Computed values

NaZnCl3 (R-3) by PBEsol -> me* 0.38 m₀
Sc10Ga3Bi3 (P-62m), neutral Sc-on-Bi antisite, 32-atom cell, from the pure elements by HSE06 (remark: doubtful: it includes the strain energy of another functional's geometry) -> formation energy E_f 3.25 eV
triclinic SbOF3 (No. 2), F monovacancy, 2i Wyckoff site with reduced coordinates (0.4, 0.13, 0.27) by DD-RSH-CAM -> ε(+/0) − Ev 5.38 eV, Ec − ε(+/0) 3.13 eV, ε(0/-) − Ev 5.43 eV, Ec − ε(0/-) 3.07 eV
triclinic MnHg2KCl8 (No. 2) by r2SCAN+U+rVV10 -> mean atoms-in-molecules (AIM) basin volume for K 22.4 Å³, mean atoms-in-molecules (AIM) basin volume for Hg 21.8 Å³, mean atoms-in-molecules (AIM) basin volume for Mn 9.6 Å³, mean atoms-in-molecules (AIM) basin volume for Cl 28.7 Å³
tetragonal Cd2GeSiP4 (No. 82), P monovacancy, in the growth environment that most promotes this defect by r2SCAN with HSE06 band edges -> defect formation energy of the -3 charge state for EF at the valence band edge 7.11 eV
BiScO4 (I41md) by HSE06 -> calculated energy band gap 1.35 eV
wurtzite ZnO (P63mc), N on O's site next to N on O's site by HSE06 -> ε(2+/-) − Ev 1.80 eV, Ec − ε(2+/-) 0.73 eV, ε(-/2-) − Ev 2.26 eV, Ec − ε(-/2-) 0.28 eV
triclinic BiAu6In3Sb2 (No. 1) by r2SCAN -> crystallographic density Dx 12.21 g cm⁻³, mean nearest-neighbor separation 2.835 Å, unit cell dimension a 5.717 Å, cell length b 6.855 Å, length of lattice vector c 7.304 Å, mean Sb–neighbor distance (6 nearest neighbors) 2.879 Å